Computed values

According to GGA-PBEsol, Hf5Ti3W6 (space group Pm) has a calculated energy band gap of 0.00 eV.

At the r²SCAN level, Zn2InSbO6 (space group R3) shows an upper limit of the phonon spectrum of 708 cm⁻¹, a highest LO phonon frequency at Γ of 706 cm⁻¹, a phonon band center of 344 cm⁻¹, a Debye temp. (from avg. phonon frequency) of 659 K, a width of the largest phonon bandgap of 24 cm⁻¹ and a zero-point vibrational energy of 63.9 meV per atom.

According to r²SCAN, Dy2Si2O7 (space group P-1) has an elastic tensor component C24 of -4.1 GPa, an elastic tensor component C25 of -7.6 GPa, an elastic tensor component C26 of -1.7 GPa, an elastic tensor component C34 of 1.9 GPa, an elastic tensor component C35 of -11.8 GPa and an elastic tensor component C36 of -1.1 GPa.

According to r²SCAN, Sc2CO (space group Pmmn) has a Sc 3d PDOS at EF (states/eV/Sc atom) of 0.022, a C 2p PDOS at EF (states/eV/C atom) of 0.027 and an O 2p PDOS at EF (states/eV/O atom) of 0.005.

According to r²SCAN, Ir2SnSi (space group Pmmn) has an elastic tensor component C11 of 296 GPa, an elastic tensor component C12 of 133 GPa, an elastic tensor component C13 of 162 GPa, an elastic tensor component C22 of 423 GPa, an elastic tensor component C23 of 106 GPa and an elastic tensor component C33 of 258 GPa.

At the r²SCAN level, La4GaSi3 (space group Pmm2) shows a ρλ product along the least favorable axis of 172 ×10⁻¹⁶ Ω m².

At the r²SCAN level, Sc6P2Te3Se (space group C2/m) shows a real permittivity ε′ at 633 nm of 3.8 and an ε2 at 633 nm of 8.0.

According to r2SCAN+rVV10, the Zr2Be17(11-23) surface (space group R-3m) has a surface formation energy of 2.94 J m⁻².

At the r²SCAN level, Ba2NiSi3 (space group P-62m) shows an elastic tensor component C11 of 83.7 GPa, an elastic tensor component C12 of 36.1 GPa, an elastic tensor component C13 of 27.3 GPa, an elastic tensor component C33 of 138 GPa and an elastic tensor component C44 of 34.9 GPa.

According to HISS, ZrPt (space group Pmma) has a calculated energy band gap of 0.00 eV. In the lab, ZrPt (A3) shows a band gap of 0 eV (a metal, no gap).

At the HSE level, Ta2MoWN4 (space group Amm2) shows an average DOS within approximately ±0.4 eV of the Fermi level of 0.315 states/eV per atom, a highest Γ-point phonon frequency of the simulation cell of 645.6 cm⁻¹ and a mixing enthalpy with respect to P-6m2 Mo3WN4 and P-6m2 Ta3WN4 of -1.029 meV per atom.

At the a dielectric-dependent hybrid + SOC level, β-Ga2O3/β-Al0.75In0.5Ga0.75O3 on β-Ga2O3(−201) (remark: this method failed a lab check: barrier for holes) shows a valence band offset of the first layer with respect to the second layer of -0.261 eV.

At the GGA-PBEsol level, BaMg4La (space group F-43m) (remark: without LO-TO splitting) shows a highest-frequency Γ mode without LO–TO splitting of 264 cm⁻¹.

At the r2SCAN+rVV10 shifted to the HSE06 gap level, Ba2InBiO (space group P21/m) shows a long-wavelength refractive index of 3.35, an electronic contribution to the dielectric constant of 11.2, a real part of the complex refractive index at 589 nm of 3.54, a Δn (long-wavelength limit) of 0.727, a birefringence Δn at 589 nm of 1.153 and a photon energy hν at the 1 per micron onset of direct absorption of 0.60 eV.

According to r2SCAN+rVV10 with HSE06 band edges, the La vacancy (VLa) in SrLaAsSe (space group R3m) has an E(3+/2+) - E_VBM of 0.15 eV, an E_CBM - E(3+/2+) of 1.22 eV, an E(2+/+) - E_VBM of 0.60 eV, an E_CBM - E(2+/+) of 0.77 eV, an E(+/3-) - E_VBM of 0.85 eV and an E_CBM - E(+/3-) of 0.51 eV.

At the r2SCAN+rVV10 shifted to the HSE06 gap level, C12H15ClN4O7 (space group P-1) shows a calculated absorption onset relative to the band gap of 0.00 eV, a photon energy hν at the 10 per micron onset of direct absorption of 2.34 eV, a direct absorption coefficient at 589 nm of 0.00 per μm and a photovoltaic efficiency limit of a 0.5 μm film from direct optical transitions of 13.1 %.

According to r²SCAN, Sc4Sb3Se (space group Cmmm) (+1% biaxial strain in the (001) plane, other dimensions held) has a calculated energy band gap of 0.00 eV.

At the r²SCAN level, MgZrTi3S8 (space group R-3m) shows a plasma frequency of 1.44 eV, an rms electron group velocity at EF of 2.18 ×10⁵ m/s, a product of resistivity and mean free path of 56.4 ×10⁻¹⁶ Ω m², a lowest Drude plasma frequency of 0.86 eV, a maximum plasma frequency of 1.65 eV and a resistivity scaling figure of merit ρλ for the best axis of 43.9 ×10⁻¹⁶ Ω m².

At the DFT-LDA level, L12 Pt3In shows an average DOS within approximately ±0.2 eV of the Fermi level of 0.730 states/eV per atom and an average Fermi velocity of 4.049 10⁵ m/s.

According to r2SCAN + SOC, RbLaTeCl2 (space group Cmcm) has an energy separation of the spin-split valence bands of 0.00 meV, a spin-splitting parameter α of the valence band of 0.00 eV Å, a conduction-band spin splitting Δc of 0.00 meV and a conduction-band spin-splitting constant α of 0.00 eV Å.

At the r2SCAN+U level, CaNi2(P2O7)2 (space group P1) shows a Vzz(Ca) of 5.17 ×10²¹ V/m², a Ca-site field-gradient asymmetry parameter of 0.38, a magnitude of CQ(Ca) of 5.10 MHz and a highest nuclear quadrupole resonance frequency of calcium of 1.08 MHz.

At the HSE level, a substitutional Zn impurity at the In site next to the P vacancy (ZnIn–VP) in InP (indium phosphide) shows an E(2+/0) - E_VBM of 0.54 eV and an E_CBM - E(2+/0) of 0.81 eV.

At the r²SCAN level, Y2Pd3 (space group Immm) shows a reflectivity (450 nm) of 43 %, a reflectivity (550 nm) of 44 %, a reflectivity (633 nm) of 46 % and a reflectivity (650 nm) of 48 %.

According to r²SCAN, Ag3BS4 (space group Pmn21) has a DOS at the Fermi level of 0.69 per eV per atom.